r2SCAN run on Au6La2Ge3 [P-62m, No. 189] finished: lightness (L*) = 76, CIELAB red-green coordinate a* = 1, CIELAB b* (+ yellow, − blue) = 4, C* (CIELAB color) = 4
r2SCAN run on CuSr2H6 [I4/mmm, No. 139] finished: lightness (L*) = 49, CIELAB red-green coordinate a* = 36, CIELAB b* (+ yellow, − blue) = 17, C* (CIELAB color) = 40
r2SCAN run on Zn5Rh6Hf [Cmmm, No. 65] finished: lightness (L*) = 76, CIELAB red-green coordinate a* = 0.00, CIELAB b* (+ yellow, − blue) = 1, C* (CIELAB color) = 1
r2SCAN run on LaMgPd2Ga [I-4m2] finished: lightness (L*) = 80, CIELAB red-green coordinate a* = 3, CIELAB b* (+ yellow, − blue) = 15, C* (CIELAB color) = 15
r2SCAN+rVV10 run on Zn2CuRhSr4 [P-6m2, No. 187] finished: lightness (L*) = 80, CIELAB red-green coordinate a* = 1, CIELAB b* (+ yellow, − blue) = 3, C* (CIELAB color) = 3
r2SCAN run on Al4Ag4Sc3 [Immm, No. 71] finished: lightness (L*) = 75, CIELAB red-green coordinate a* = 4, CIELAB b* (+ yellow, − blue) = 8, C* (CIELAB color) = 9
r2SCAN run on Ba2MgAg7 [P-4m2] finished: lightness (L*) = 86, CIELAB red-green coordinate a* = 0.00, CIELAB b* (+ yellow, − blue) = 0.00, C* (CIELAB color) = 0.00
r2SCAN run on W2Ta5 [R-3m, No. 166] finished: lightness (L*) = 76, CIELAB red-green coordinate a* = 0.00, CIELAB b* (+ yellow, − blue) = 0.00, C* (CIELAB color) = 1
r2SCAN+rVV10 run on PdNb2S6 [C2/m, No. 12] finished: lightness (L*) = 66, CIELAB red-green coordinate a* = 0.00, CIELAB b* (+ yellow, − blue) = 0.00, C* (CIELAB color) = 0.00
r2SCAN run on B27 CuY finished: lightness (L*) = 78, CIELAB red-green coordinate a* = 0.00, CIELAB b* (+ yellow, − blue) = 7, C* (CIELAB color) = 7
r2SCAN run on NbZrAs [Pmmn, No. 59] finished: lightness (L*) = 78, CIELAB red-green coordinate a* = -2, CIELAB b* (+ yellow, − blue) = 1, C* (CIELAB color) = 2
r2SCAN+rVV10 run on PtPdLa4I2 [P2/m, No. 10] finished: lightness (L*) = 64, CIELAB red-green coordinate a* = 4, CIELAB b* (+ yellow, − blue) = 4, C* (CIELAB color) = 6